Within r²SCAN+rVV10, the NbAu₂(112̄0)/Bi₂OS₂(001) interface is found to have a shortest distance across of 2.42 Å.
the CoB(001)/polar orthorhombic ZrO₂(100) interface was studied in r²SCAN+rVV10, where its shortest distance across equals 1.39 Å and its interface dipole equals 0.17 eV.
the ZnGeAs₂(100)/CuBr(100) interface, coincidence cell 2 was studied in r²SCAN+rVV10, where its shortest distance across equals 2.28 Å.
the MoP₂(111)/Sb₂S₃(100) interface, coincidence cell 2 was studied in r²SCAN+rVV10, where its shortest distance across equals 2.52 Å and its interface dipole equals 0.278 eV.
Within r²SCAN+rVV10, the ZrNi₃(0001)/TiO₂(101) (P4₂/mnm) interface is found to have a shortest distance across of 1.98 Å and an interface dipole of 0.09 eV.
the Ca₂SiO₄(100)/SiO₂(100) (P4₁2₁2) interface was studied in r²SCAN+rVV10, where its shortest distance across equals 1.65 Å.
Within r²SCAN+rVV10, the cubic C(111)/Ba₃In₂O₆(001) interface is found to have a shortest distance across of 1.43 Å.
the LaPd₃(111)/CaO₂H₂(0001) interface was studied in r²SCAN+rVV10, where its shortest distance across equals 2.13 Å and its interface dipole equals 2.25 eV.
Within r²SCAN+rVV10, the MgAu(110)/AlInP₂(112) [zincblende (110)] interface is found to have a shortest distance across of 2.50 Å and an interface dipole of -0.46 eV.
Within r²SCAN+rVV10, the Ru₂Si(100)/MgTi₂O₅(001) interface is found to have a shortest distance across of 1.91 Å and an interface dipole of -0.06 eV.
Within r²SCAN+rVV10, the Rh(110)/SrGeO₃(101̄) interface is found to have a shortest distance across of 2.12 Å and an interface dipole of 0.45 eV.
Within r²SCAN+rVV10, the Cr(100)/Y₂O₃(110) interface is found to have a shortest distance across of 1.98 Å and an interface dipole of 2.41 eV.
Within r²SCAN+rVV10, the Ti(101̄0)/MgF₂(100) interface is found to have a shortest distance across of 1.99 Å and an interface dipole of -0.36 eV.
Within r²SCAN+rVV10, P21/m Pt6Si5(001) on F-43m BeS(111)B is found to have a shortest distance across of 2.20 Å and an interface dipole of 0.692 eV.
the MgB₉N(101̄1)/SiO₂(110) (I4̄2d) interface was studied in r²SCAN+rVV10, where its shortest distance across equals 1.45 Å.
Within r²SCAN+rVV10, the Au(100)/AgAuF₄(101) interface is found to have a shortest distance across of 2.18 Å and an interface dipole of -2.07 eV.